Computed values

revTPSS predicts that cubic AsBaCu (P213, #198) has a volume of the unit cell of 294.5 Å³ and a number of atoms in the cell of 12.
r2SCAN predicts that Cd4ZnSe4S (P1) has a cell volume V of 268.1 Å³ and a number of formula units Z of 1.
r2SCAN predicts that monoclinic AsSc2Se (C2/m, #12) has a volume of the unit cell (24 atoms) of 491.0 Å³.
SevenNet-0 (machine-learned potential) predicts that tetragonal GeIn2MoS8 (I-4m2, #119) has a unit cell volume (24 atoms) of 1053 Å³.
PET-OMAD-S (machine-learned potential) gives Ca2Pt3Cu (R-3m) a cell volume (hexagonal axes, Z = 3) of 317.9 Å³.
r2SCAN gives MnNi2Pt (I-4m2) a volume of the conventional unit cell of 100.2 Å³, a number of formula units Z of 2 and a volume per atom of 12.53 Å³.
SG4 gives wurtzite AlN (P63mc) a volume of the conventional unit cell of 41.56 Å³ and a number of atoms in the cell of 4.
r2SCAN gives monoclinic ordered W0.875Mo0.125 (C2/m, #12) a volume of the conventional unit cell (16 atoms) of 253.9 Å³.
PBE gives tetragonal ordered In0.5Sc0.5N (P4/mmm, #123) a cell volume V (4 atoms) of 49.01 Å³.
PBEsol gives In3AgSn (Cm) a volume of the conventional unit cell (Z = 2) of 237.4 Å³ and a volume per atom of 23.74 Å³.
HISS gives Hg2SeTe (R3m) a volume of the conventional unit cell (hexagonal axes, 24 atoms) of 760.0 Å³ and a volume per atom of 31.67 Å³.
r2SCAN predicts that rhombohedral Ir2NiPd (R-3m, #166) has a unit-cell volume (hexagonal axes) of 162.8 Å³, a number of formula units Z of 3 and a volume per atom of 13.57 Å³.
r2SCAN gives triclinic Ag5In4 (P-1, #2) a volume of the conventional unit cell of 180.5 Å³ and a number of formula units Z of 1.
r2SCAN+rVV10 predicts that C13H8BrN3O (P-1) has a unit cell volume of 556.9 Å³, a number of formula units Z of 2 and a volume per atom of 10.71 Å³.
optPBE-vdW predicts that CsNbO3 (R3m) has a unit cell volume (hexagonal axes, Z = 3) of 237.8 Å³.
r2SCAN gives triclinic N5NbSrZr2 (P-1, #2) a volume of the conventional unit cell of 477.4 Å³ and a number of atoms in the cell of 36.